Computed values

[DFT (PBEsol)] MoAu5 (space group P2/m) (remark: another spin order may be lower): total spin moment per formula unit = 1.58 μB
[r²SCAN+rVV10] orthorhombic AcBiFe₂O₆ (space group Pmc2₁): magnetic moment = 0.00 μB/formula unit
[HSEsol] RbLuHfO4 (space group Pmmn): magnetic moment = 0.00 μB/formula unit
[r²SCAN+rVV10] monoclinic K2TeBr6 (space group P21/c): magnetic moment = 0.00 μB/formula unit
[r2SCAN meta-GGA] hexagonal MnNi₃Ge₂ (space group P6₃/mmc): total spin moment = 0.00 μB/formula unit
[r²SCANh] Be16Ge15BiAs32 (space group P-4): total spin moment = 0.00 μB/formula unit
[HSE06+D3] orthorhombic Sn₂SeS (space group Pmn2₁): net magnetic moment = 0.00 μB per formula unit
[r²SCAN+rVV10] monoclinic Ca₂BiI (space group C2/c): total magnetic moment = 0.00 μB per formula unit
[r2SCAN meta-GGA] LuRhIn (space group Pnma): net moment per formula unit = 0.00 μB
[r2SCAN meta-GGA] monoclinic Sc₄Zr₂SiS₅ (space group C2/m): total magnetic moment per formula unit = 0.00 μB
[r2SCAN meta-GGA] cubic LiFeSi₂ (space group Fm-3m): magnetic moment per formula unit = 0.00 μB
[r2SCAN meta-GGA] monoclinic LiMgAlP₂ (space group P2₁/c): total magnetic moment = 0.00 μB/formula unit
[r2SCAN meta-GGA] orthorhombic HfVB₄ (space group Immm): net magnetic moment = 0.70 μB per formula unit
[r²SCAN+U] cubic La₈Cu₇CoO₂₄ (space group Pm-3m): total spin moment = 0.00 μB/formula unit
[r²SCAN+rVV10] Ni2V2O7 (space group P-31m): total spin moment = 0.00 μB/formula unit
[r2SCAN meta-GGA] K2SrP4O12 (space group I-4): total magnetic moment per formula unit = 0.00 μB
[r2SCAN meta-GGA] tetragonal PtSe (space group P4/mbm): magnetic moment = 0.00 μB per formula unit
[DFT (PBEsol)] hexagonal FeGe (space group P6/mmm) (remark: other calculations of this phase find no net moment): total spin moment = 1.29 μB/formula unit
[r2SCAN meta-GGA] orthorhombic VFe₂B₄ (space group Immm) (remark: other calculations of this phase find no net moment): magnetic moment = 2.85 μB per formula unit
[r2SCAN meta-GGA] SrCa4La (space group P4/mmm): net magnetic moment per f.u. = 2.01 Bohr magnetons
[r2SCAN meta-GGA] Hf2NbFe (space group Cmcm) (remark: the magnetic order is undecided): net moment per formula unit = 0.00 μB
[r2SCAN meta-GGA] Sr2AgAu (space group Amm2): net magnetic moment = 0.00 μB per formula unit
[r²SCAN+rVV10] Li3TaSe4 (space group P-43m): net moment per formula unit = 0.00 μB
[r2SCAN meta-GGA] monoclinic Cs₂Cu(SeO₄)₂·4H₂O (space group P2₁/c): magnetic moment per formula unit = 1.0 μB